When the cadmium vacancy in orthorhombic Cd2ZnS3 (Imm2, No. 44) is calculated with r2SCAN with HSE06 band edges (remark: further charges may be stable), the (−/2−) thermodynamic transition level above the valence band edge is 1.18 eV and the (−/2−) thermodynamic transition level below the conduction band edge is 1.18 eV.

We ran r²SCAN on orthorhombic ScFeCo2Sb2 (Pmn2_1, No. 31) and found that its plasma frequency ω_p is 2.14 eV, its r.m.s. Fermi speed is 3.44 ×10⁵ m/s, its ρ_0 × λ is 41.3 ×10⁻¹⁶ Ω m², its minimum plasma energy ħω_p is 0.84 eV, its Drude plasma energy (maximum over directions) is 2.58 eV and its ρλ product along the best axis is 29.7 ×10⁻¹⁶ Ω m².